DFT results

CoLa₃Mg (Pm3̄m, No. 221) was studied in r²SCAN, where its unscreened plasma energy of free electrons equals 4.34 eV, its lowest plasmon equals 10.18 eV, its plasmonic quality −ε1/ε2 at 633 nm equals 0.16, its sunlight absorbed by an opaque piece equals 38 %, its daylight through a 10 nm film equals 31 % and its mean interband ε2 from 800 to 2500 nm equals 31. Within r²SCAN, BHf₂Se (R3̄m, No. 166) is found to have a unscreened plasma energy of free electrons of 4.59 eV, a least unscreened plasma energy over polarisations of 1.86 eV, a lowest plasmon of 19.72 eV, an interband onset of 0.80 eV, a sunlight absorbed by an opaque piece of 55 % and a daylight through a 10 nm film of 41 %. Y4PtAu3 (Pmm2) was studied in r²SCAN, where its unscreened plasma energy of free electrons equals 3.91 eV, its least unscreened plasma energy over polarisations equals 3.08 eV, its lowest plasmon equals 12.32 eV, its plasmonic quality −ε1/ε2 at 633 nm equals 0.66, its sunlight absorbed by an opaque piece equals 38 % and its daylight through a 10 nm film equals 40 %. In4Sn2Bi (R-3m) was studied in r²SCAN, where its unscreened plasma energy of free electrons equals 8.01 eV, its least unscreened plasma energy over polarisations equals 7.38 eV, its lowest plasmon equals 11.79 eV, its plasmonic quality −ε1/ε2 at 633 nm equals 1.7, its sunlight absorbed by an opaque piece equals 13 % and its daylight through a 10 nm film equals 13 %. Pa2OsSi2 (Immm) was studied in r²SCAN, where its unscreened plasma energy of free electrons equals 3.91 eV, its least unscreened plasma energy over polarisations equals 2.97 eV, its lowest plasmon equals 17.63 eV, its plasmonic quality −ε1/ε2 at 633 nm equals 0.17, its sunlight absorbed by an opaque piece equals 38 % and its daylight through a 10 nm film equals 21 %. Al₆Ni₅ (Immm, No. 71) was studied in r²SCAN, where its unscreened plasma energy of free electrons equals 5.06 eV, its least unscreened plasma energy over polarisations equals 4.41 eV, its lowest plasmon equals 17.97 eV, its plasmonic quality −ε1/ε2 at 633 nm equals 0.19, its sunlight absorbed by an opaque piece equals 38 % and its daylight through a 10 nm film equals 41 %. Within r²SCAN, CrNb₃W₄ (P4/mmm, No. 123) is found to have a unscreened plasma energy of free electrons of 6.91 eV, a least unscreened plasma energy over polarisations of 5.91 eV, a lowest plasmon of 23.97 eV, a plasmonic quality −ε1/ε2 at 633 nm of 0.15, a sunlight absorbed by an opaque piece of 34 % and a daylight through a 10 nm film of 16 %. dizirconium carbide (Zr₂C) (R3̄m, No. 166) was studied in r²SCAN, where its unscreened plasma energy of free electrons equals 3.92 eV, its least unscreened plasma energy over polarisations equals 3.02 eV, its lowest plasmon equals 16.42 eV, its sunlight absorbed by an opaque piece equals 49 %, its daylight through a 10 nm film equals 38 % and its width of hyperbolic range equals 0.00 eV. AgNZr₃ (Pm3̄m, No. 221) was studied in r²SCAN, where its unscreened plasma energy of free electrons equals 4.05 eV, its lowest plasmon equals 13.79 eV, its sunlight absorbed by an opaque piece equals 47 %, its daylight through a 10 nm film equals 23 % and its mean interband ε2 from 800 to 2500 nm equals 20. Within r²SCAN, AgCa₆Zn (I4/mmm, No. 139) is found to have a unscreened plasma energy of free electrons of 4.10 eV, a lowest plasmon of 9.39 eV, a plasmonic quality −ε1/ε2 at 633 nm of 2.3, a sunlight absorbed by an opaque piece of 27 %, a daylight through a 10 nm film of 65 % and a width of hyperbolic range of 0.00 eV. ZrRhPdAl (I-4m2) was studied in r²SCAN, where its unscreened plasma energy of free electrons equals 2.14 eV, its least unscreened plasma energy over polarisations equals 1.80 eV, its lowest plasmon equals 15.64 eV, its sunlight absorbed by an opaque piece equals 47 %, its daylight through a 10 nm film equals 20 % and its width of hyperbolic range equals 0.00 eV. Within r²SCAN, MgPt2Cu (I4/mmm) is found to have a unscreened plasma energy of free electrons of 6.71 eV, a least unscreened plasma energy over polarisations of 6.26 eV, a lowest plasmon of 17.54 eV, a plasmonic quality −ε1/ε2 at 633 nm of 0.54, a sunlight absorbed by an opaque piece of 33 % and a daylight through a 10 nm film of 30 %. Within r²SCAN, AuPtZn (Amm2, No. 38) is found to have a unscreened plasma energy of free electrons of 5.84 eV, a least unscreened plasma energy over polarisations of 4.57 eV, a plasmonic quality −ε1/ε2 at 633 nm of 0.36, a sunlight absorbed by an opaque piece of 37 %, a daylight through a 10 nm film of 27 % and a width of hyperbolic range of 0.00 eV. Within r²SCAN, MgTaNi2 (P4/mmm) is found to have a unscreened plasma energy of free electrons of 5.44 eV, a least unscreened plasma energy over polarisations of 4.55 eV, a lowest plasmon of 13.71 eV, a plasmonic quality −ε1/ε2 at 633 nm of 0.42, a sunlight absorbed by an opaque piece of 38 % and a daylight through a 10 nm film of 33 %. Within r²SCAN, InIrPdZn (Pmmm, No. 47) is found to have a unscreened plasma energy of free electrons of 5.25 eV, a least unscreened plasma energy over polarisations of 4.51 eV, a lowest plasmon of 13.20 eV, a plasmonic quality −ε1/ε2 at 633 nm of 0.18, a sunlight absorbed by an opaque piece of 41 % and a daylight through a 10 nm film of 27 %. Al₂MgPt₂Sr (P3̄m1, No. 164) was studied in r²SCAN, where its unscreened plasma energy of free electrons equals 5.79 eV, its least unscreened plasma energy over polarisations equals 2.86 eV, its lowest plasmon equals 2.72 eV, its width of clear window above plasmon equals 0.00 eV, its plasmonic quality −ε1/ε2 at 633 nm equals 0.28 and its sunlight absorbed by an opaque piece equals 35 %.